We ran r²SCANh on lithium nickel oxide (Li2Ni3O6) (space group C2/m) and found that its unit cell volume is 196.5 Å³, its number of atoms in the cell is 22 and its volume per atom is 8.930 Å³. When mercury cadmium telluride (HgCdTe2) (space group Ima2) is calculated with Stillinger-Weber (force field), the unit cell volume is 1083 Å³ and the number of formula units Z is 8. We ran r²SCAN on Ba3AuH5 (space group Cmcm) and found that its unit cell volume is 751.7 Å³ and its number of atoms in the cell is 36. When AgPt (space group P-6m2) is calculated with EAM (force field), the unit cell volume is 30.95 Å³ and the number of formula units Z is 1. When aluminum tin fluoride (Al2Sn3F12) (space group C2/m) is calculated with r²SCAN, the unit cell volume (68 atoms) is 977.2 Å³ and the volume per atom is 14.37 Å³. We ran MS-PBEl on Ag2Ga2SeSTe2 (space group P1) and found that its unit cell volume is 216.0 Å³, its number of formula units Z is 1 and its volume per atom is 27.00 Å³. We ran r²SCAN+U on Mn7V2O10 (space group P-1) and found that its unit cell volume is 209.4 Å³ and its number of atoms in the cell is 19. We ran r²SCAN+U on lutetium manganese zirconium oxide (Lu2MnZrO6) (space group P21/c) and found that its unit cell volume (Z = 2) is 248.6 Å³. When rutile WO2 (space group P42/mnm) is calculated with GGA-PBEsol, the unit cell volume is 65.63 Å³ and the number of formula units Z is 2. When Pd4GeHf (space group P-6m2) is calculated with SevenNet-l3i5 (machine-learned potential), the unit cell volume is 97.18 Å³, the number of formula units Z is 1 and the volume per atom is 16.20 Å³. We ran r²SCAN+rVV10 on intermetallic ZrNi2Be3 (space group P6/mmm) and found that its unit cell volume (6 atoms) is 66.78 Å³ and its volume per atom is 11.13 Å³. When Mg2ZrRu4Ge (space group P4/mmm) is calculated with SOGGA, the unit cell volume (8 atoms) is 117.3 Å³. We ran B3LYP on monoclinic TlGaSe2 (space group C2/c) (remark: it relaxed far from the starting structure) and found that its unit cell volume is 2035 Å³ and its number of formula units Z is 16. When intermetallic Ti2IrPd2 (space group I4/mmm) is calculated with r²SCAN, the unit cell volume (10 atoms) is 150.7 Å³. When ScVO2(SeO3)2 (space group P21/c) is calculated with r²SCAN, the unit cell volume (48 atoms) is 651.8 Å³. We ran GGA-PBEsol on VCrGaC (space group P63mc) and found that its unit cell volume is 89.32 Å³ and its number of atoms in the cell is 8.